First-principles data

r²SCAN run on Y₃RuAg (C2/m, #12) finished: unscreened Drude plasma energy = 2.46 eV, minimum principal-axis bare plasma energy ħω_p,min = 2.29 eV, lowest plasmon energy = 11.54 eV, absorptance averaged over the solar spectrum in the opaque limit = 44 %, luminous transmittance of a 10 nm thick film = 27 %, hyperbolic window width = 0.00 eV
r2SCAN+rVV10 run on ZrTaTe4 (P-3m1) finished: unscreened Drude plasma energy = 3.29 eV, minimum principal-axis bare plasma energy ħω_p,min = 0.97 eV, lowest plasmon energy = 17.74 eV, absorptance averaged over the solar spectrum in the opaque limit = 56 %, luminous transmittance of a 10 nm thick film = 58 %, hyperbolic window width = 0.24 eV